{"compound": "VMg₂O₃", "space_group": "P-3m1, no. 164", "system": "O(1s) photoemission peak", "method": "r²SCAN+U", "BE relative to the VBM [eV]": 531.24}
{"compound": "Sc₃YO₆", "space_group": "Ia-3, no. 206", "system": "O(1s) photoemission peak, reference: IrO2, in space group 136", "method": "r2SCAN", "BE relative to the VBM [eV]": 527.67, "core-level shift (CLS) [eV]": -2.33, "core-level shift in the initial-state approximation [eV]": -3.94, "final-state contribution to the CLS [eV]": 1.61}
{"compound": "OsK₄O₆", "space_group": "R-3c, no. 167", "system": "Os(4f7/2) photoemission peak", "method": "HSE06", "BE relative to the VBM [eV]": 53.71}
{"compound": "Tl3ThBr7", "space_group": "Cm", "system": "Br 3d core level, reference: BiOBr, in space group 129", "method": "r2SCAN", "BE relative to the VBM [eV]": 66.87, "core-level shift (CLS) [eV]": 0.57, "core-level shift in the initial-state approximation [eV]": 0.22, "final-state contribution to the CLS [eV]": 0.35}
{"compound": "WO3", "space_group": "P21/c", "system": "W 4f7/2 core level", "method": "HSE06", "BE relative to the VBM [eV]": 32.51}
{"compound": "Ta₇Cu₃O₁₉", "space_group": "P6₃/m, no. 176", "system": "O(1s) photoemission peak", "method": "HSE06", "BE relative to the VBM [eV]": 528.47}
{"compound": "BiS2", "space_group": "C2/m", "system": "Bi 4f core level, reference: bismuth, in space group 166", "method": "r2SCAN", "BE relative to the VBM [eV]": 157.66, "core-level shift (CLS) [eV]": 0.66, "core-level shift in the initial-state approximation [eV]": 0.22, "final-state contribution to the CLS [eV]": 0.44}
{"compound": "zinc blende GaN", "system": "N(1s) photoemission peak, reference: TiN, in space group 225", "method": "r2SCAN", "BE relative to the VBM [eV]": 395.70, "core-level shift (CLS) [eV]": -1.47, "core-level shift in the initial-state approximation [eV]": -2.35, "final-state contribution to the CLS [eV]": 0.88}
{"compound": "InKP₂S₇", "space_group": "C2, no. 5", "system": "In(3d) photoemission peak, reference: indium, in space group 139", "method": "r2SCAN", "BE relative to the VBM [eV]": 443.86, "core-level shift (CLS) [eV]": -0.04, "core-level shift in the initial-state approximation [eV]": -1.14, "final-state contribution to the CLS [eV]": 1.10}
{"compound": "AlSiTe", "space_group": "R-3m", "system": "Si 2p3/2 core level", "method": "HSE06", "BE relative to the VBM [eV]": 99.05}
{"compound": "Sn₂O₄C", "space_group": "P2₁2₁2₁, no. 19", "system": "O(1s) photoemission peak, reference: IrO2, in space group 136", "method": "r2SCAN", "BE relative to the VBM [eV]": 530.16, "core-level shift (CLS) [eV]": 0.16, "core-level shift in the initial-state approximation [eV]": -1.72, "final-state contribution to the CLS [eV]": 1.88}
{"compound": "HP-clinoenstatite MgSiO₃", "system": "Mg(2p3/2) photoemission peak", "method": "HSE06", "BE relative to the VBM [eV]": 47.17}
{"compound": "GaAl3N4", "space_group": "Cm", "system": "Ga 2p3/2 core level", "method": "HSE06", "BE relative to the VBM [eV]": 1112.00}
{"compound": "SrBi2Ta2O9", "space_group": "I4/mmm", "system": "Sr 3d core level, reference: strontium, in space group 225", "method": "r2SCAN", "BE relative to the VBM [eV]": 131.24, "core-level shift (CLS) [eV]": -2.96, "core-level shift in the initial-state approximation [eV]": -4.53, "final-state contribution to the CLS [eV]": 1.57}
{"compound": "SnMg₂O₄", "space_group": "P4₁22, no. 91", "system": "O(1s) photoemission peak, reference: IrO2, in space group 136", "method": "r2SCAN", "BE relative to the VBM [eV]": 528.00, "core-level shift (CLS) [eV]": -2.00, "core-level shift in the initial-state approximation [eV]": -4.07, "final-state contribution to the CLS [eV]": 2.08}
{"compound": "Ti₃ZrPb₄O₁₂", "space_group": "I4mm, no. 107", "system": "Zr(3d) photoemission peak, reference: zirconium, in space group 194", "method": "r2SCAN", "BE relative to the VBM [eV]": 179.74, "core-level shift (CLS) [eV]": 0.94, "core-level shift in the initial-state approximation [eV]": -1.03, "final-state contribution to the CLS [eV]": 1.97}
{"compound": "PdSeO₃", "space_group": "P2₁/m, no. 11", "system": "Pd(3d5/2) photoemission peak", "method": "HSE06", "BE relative to the VBM [eV]": 334.30}
{"compound": "zinc blende Ge₀.₅Si₀.₅", "space_group": "F-43m, no. 216", "system": "Si(2p3/2) photoemission peak", "method": "HSE06", "BE relative to the VBM [eV]": 99.21}
{"compound": "In₂Mg₂Se₅", "space_group": "P-3m1, no. 164", "system": "Se(3d) photoemission peak, reference: 2H-NbSe2, in space group 194", "method": "r2SCAN", "BE relative to the VBM [eV]": 53.29, "core-level shift (CLS) [eV]": 0.19, "core-level shift in the initial-state approximation [eV]": -0.60, "final-state contribution to the CLS [eV]": 0.79}
{"compound": "ordered Hg₀.₇₅Cd₀.₂₅S", "space_group": "I-42m, no. 121", "system": "Cd(3d) photoemission peak, reference: cadmium, in space group 194", "method": "r2SCAN", "BE relative to the VBM [eV]": 404.19, "core-level shift (CLS) [eV]": -1.01, "core-level shift in the initial-state approximation [eV]": -1.92, "final-state contribution to the CLS [eV]": 0.91}
{"compound": "trirutile NiSb₂O₆", "system": "O(1s) photoemission peak", "method": "HSE06", "BE relative to the VBM [eV]": 527.34}
{"compound": "GaScMgS₄", "space_group": "Pnma, no. 62", "system": "S(2p) photoemission peak, reference: 2H-TaS2, in space group 194", "method": "r2SCAN", "BE relative to the VBM [eV]": 160.44, "core-level shift (CLS) [eV]": -0.37, "core-level shift in the initial-state approximation [eV]": -1.18, "final-state contribution to the CLS [eV]": 0.81}
{"compound": "scheelite-type MoCaO₄", "space_group": "I4₁/a, no. 88", "system": "Mo(3d) photoemission peak, reference: molybdenum, in space group 229", "method": "r2SCAN", "BE relative to the VBM [eV]": 229.80, "core-level shift (CLS) [eV]": 1.90, "core-level shift in the initial-state approximation [eV]": -0.12, "final-state contribution to the CLS [eV]": 2.01}
{"compound": "KAs₄O₆Br", "space_group": "P6/mmm, no. 191", "system": "K(2p3/2) photoemission peak", "method": "HSE06", "BE relative to the VBM [eV]": 290.70}